Calculated properties

crystal; symmetry; functional; phonon contribution to the entropy (T = 50 K) [J/(mol K)]; phonon contribution to the entropy (T = 100 K) [J/(mol K)]; phonon contribution to the entropy (T = 200 K) [J/(mol K)]; phonon contribution to the entropy (T = 298 K) [J/(mol K)]; phonon contribution to the entropy (T = 600 K) [J/(mol K)]; phonon contribution to the entropy (T = 1000 K) [J/(mol K)]; measured
Zr6Ir7Al16; No. 225; r2SCAN; 64; 235; 560; 806; 1282; 1644; -
hcp Al; P63/mmc; r2SCAN; 1.1; 6.0; 17.3; 25.8; 42.3; 54.9; Al (Fm-3m): standard entropy = 28.3 J/(mol K) (298.15 K)
NaAg(NO2)2; No. 43; r2SCAN; 35.2; 88.0; 169.6; 225.6; 338.4; 432.0; -
Sr2CaMgSe4; No. 10; r²SCAN+rVV10; 32.8; 108.8; 224.8; 300.0; 436.0; 537.6; -
Y2BeO4; No. 62; r2SCAN; 7.0; 27.3; 77.7; 123.2; 224.7; 308.0; -
CrNbSe4S; No. 11; r²SCAN+rVV10; 20.3; 69.3; 156.8; 219.1; 336.0; 424.2; -
Sr2SnS3F2; No. 62; r2SCAN; 24.0; 80.8; 179.2; 249.6; 382.4; 483.2; -
CaMn2SnO6; No. 146; r²SCAN+U; 8; 37; 113; 182; 334; 456; -